La2Ni4AlSi [P-3m1]
functional: r2SCAN
calculated band gap: 0.00 eV

Ta3NbZn8 [P3m1]
functional: r2SCAN
colour CIELAB (L*): 77
colour CIELAB (a*): 4
colour CIELAB (b*): 4
colour CIELAB (C*): 6

LaYTe2 [R-3m]
functional: r²SCAN+rVV10
wavelength (dip in reflectance): 480 nm
reflectance (dip in reflectance): 10 %

TaVGe2Si2 [C2/m]
functional: SOGGA
energy of formation: -0.43 eV/atom

Pd15Cu4Au [P4/mmm]
functional: r2SCAN
colour CIELAB (L*): 85
colour CIELAB (a*): 1
colour CIELAB (b*): 2
colour CIELAB (C*): 3

AlV3O9 [C2/c], (111) surface
functional: r2SCAN
remark: may be polar
surface energy: 0.71 J/m2

CsHgScSeS2 [Cmcm]
functional: HSEsol
remark: without LO-TO splitting
top optical phonon: 327 cm-1

PbSn3Br8 [R-3m]
functional: r²SCAN+rVV10
electrons per atom (filled shells, Pb 6s): 2.0
band centre from the valence band top (filled shells, Pb 6s): -6.97 eV
electrons per atom (filled shells, Pb 6p): 1.4
electrons per atom (filled shells, Sn 5s): 2.0
band centre from the valence band top (filled shells, Sn 5s): -4.95 eV
electrons per atom (filled shells, Sn 5p): 1.4

Cs3PuS3 [P-1]
functional: r²SCAN+rVV10
mean Bader charge (Cs): 0.79 e
mean Bader charge (Pu): 1.66 e
mean Bader charge (S): -1.34 e

film of hexagonal MoS2(0001) on cubic Si(110), coincidence cell 4
functional: r²SCAN+rVV10
work of separation: 0.289 J/m²
shortest distance across: 2.49 Å
interface dipole: 0.0838 eV

SrCuZn [C2/m]
functional: r2SCAN
elastic constant (C44): 17.1 GPa
elastic constant (C55): 10.1 GPa
elastic constant (C66): 23.5 GPa
elastic constant (C15): -0.4 GPa
elastic constant (C25): 0.7 GPa
elastic constant (C35): -10.0 GPa

Ag12CuIn3 [P4/mmm]
functional: PET-OMAD-S (machine-learned potential)
remark: without LO-TO splitting
top optical phonon: 179 cm-1